Simulation summary

PBEsol gives the vanadium cobalt boride VCoB2 in No. 119 a unit-cell volume of 131.7 Å³, a number of formula units Z of 4 and a volume per atom of 8.230 Å³.

r2SCAN gives Al6As2BiN3 in No. 8 a unit cell volume of 409.0 Å³, a number of atoms in the cell of 24 and a volume per atom of 17.04 Å³.

r2SCAN predicts that Ta2CoAl3 in R-3m has a volume of the unit cell (hexagonal axes, 18 atoms) of 263.3 Å³.

r2SCAN+D3(BJ) predicts that AsIW in No. 6 has a unit cell volume of 282.6 Å³, a number of atoms in the cell of 12 and a volume per atom of 23.55 Å³.

r2SCAN gives the sodium silver aluminum fluoride NaAgAlF6 in No. 5 a unit cell volume (18 atoms) of 236.0 Å³.

PBE predicts that C2SiTa in No. 186 has a cell volume of 99.97 Å³ and a number of atoms in the cell of 8.

r2SCAN predicts that BrMgNZn in No. 24 has a unit cell volume (Z = 4) of 300.3 Å³.

LDA predicts that w-boron nitride has a volume of the conventional unit cell of 23.04 Å³ and a number of formula units Z of 2.

PBE predicts that the indium aluminum oxide InAl3O6 in No. 6 has a volume of the conventional unit cell (10 atoms) of 111.2 Å³.

r2SCAN predicts that intermetallic LiRhBi in No. 129 has a unit-cell volume (6 atoms) of 115.6 Å³ and a volume per atom of 19.27 Å³.

PET-OMat-S (machine-learned potential) predicts that L21 Co2GeMn has a unit cell volume of 188.6 Å³, a number of formula units Z of 4 and a volume per atom of 11.79 Å³.

PBE0 predicts that half-Heusler HfPdSn in F-43m has a cell volume V (12 atoms) of 252.2 Å³ and a volume per atom of 21.02 Å³.

PBEsol gives Cr2Rh in Fd-3m a conventional cell volume of 287.0 Å³ and a number of atoms in the cell of 24.

PBE gives RuAg in R-3m a volume of the unit cell (hexagonal axes) of 93.87 Å³ and a number of formula units Z of 3.

r2SCAN predicts that intermetallic CoRh2 in No. 189 has a unit cell volume (Z = 2) of 78.66 Å³.

PBEsol gives the tungsten vanadium carbide WV2C2 in No. 166 a unit cell volume (hexagonal axes, 15 atoms) of 158.2 Å³.